Computed values

Co3PtRh [No. 160] was studied in DFT-PBEsol, where its formation energy equals 0.1 eV/atom.
Pd5Pt4Au [P4/mmm] was studied in DFT-r2SCAN, where its formation energy equals 0.0 eV/atom.
Within DFT-r2SCAN, CePt2Sn [No. 194] is found to have a formation energy of -1.0 eV/atom.
Fe3GeMo3P2 [No. 189] was studied in DFT-r2SCAN, where its formation energy equals -0.3 eV/atom.
Sc2Sn3Br12 [P21/m] was studied in DFT-r2SCAN, where its formation energy equals -1.3 eV/atom.
CuF5Mg3Sb [No. 31] was studied in r2SCAN+rVV10, where its formation energy equals -2.9 eV/atom.
AgAlCu2 [No. 123] was studied in DFT-HSE06 (remark: doubtful: it includes the strain energy of another functional's geometry), where its formation energy equals -0.1 eV/atom.
Within DFT-HSE06, O3PdSr [No. 194] is found to have a formation energy of -1.4 eV/atom.
Ag3GeS4 [No. 121] was studied in r2SCAN+rVV10, where its formation energy equals -0.2 eV/atom.
Within rev-vdW-DF2, F3HgNa [No. 161] is found to have a formation energy of -2.0 eV/atom.
Within DFT-r2SCAN, polar orthorhombic zirconium oxide is found to have a formation energy of -3.7 eV/atom. Measurements on ZrO2 (phase not stated) find a formation enthalpy of -1095 kJ/mol (298 K).
Within DFT-r2SCAN, Au2Ti [No. 139] is found to have a formation energy of -0.5 eV/atom.
Within MS2, Li3Zn [No. 221] is found to have a formation energy of 0.0 eV/atom.
alpha-germanium monoselenide was studied in BEEF-vdW, where its formation energy equals -0.3 eV/atom. Experiment gives GeSe (Pnma) a formation enthalpy of -50.3 kJ/mol, or -0.26066 eV/atom (298.15 K).
Rb3SmTm2S6 [C2/m] was studied in r2SCAN+rVV10, where its formation energy equals -2.2 eV/atom.
Within DFT-HSE06, NiRh2 [No. 164] (remark: doubtful: it includes the strain energy of another functional's geometry) is found to have a formation energy of 0.0 eV/atom.